Formula & Space group & System & Theory & Result \\
\hline
CeRbTeCl2 & Cmcm, #63 & - & r2SCAN+rVV10 & distance between the nearest cerium and chlorine atoms 2.71 angstrom; distance between the nearest cerium and tellurium atoms 3.23 angstrom; distance between the nearest rubidium and chlorine atoms 3.24 angstrom \\
AuAgIr2Y4C2 & I4/mmm, #139 & - & PET-OMat-S (machine-learned potential) & bulk modulus 115 GPa \\
HfZrO4 & P-4m2 & electrons & HSE06 with spin–orbit coupling & maximum power factor per unit relaxation time (PF/τ) for Seebeck magnitudes ≥ 100 μV/K at 300 K 4.8 ×10¹⁰ W/(m K² s) \\
SnAg2GeS4 & Pmn21, #31 & - & r2SCAN with spin–orbit coupling & ratio of a-axis electrical conductivity to relaxation time at 900 K without doping 0.00091 ×10¹⁸ per Ω m s; relaxation-time-normalized electrical conductivity of the undoped crystal parallel to the b axis at 900 K 0.00015 ×10¹⁸ per Ω m s; conductivity-to-relaxation-time ratio (undoped, c direction, 900 K) 0.00019 ×10¹⁸ per Ω m s \\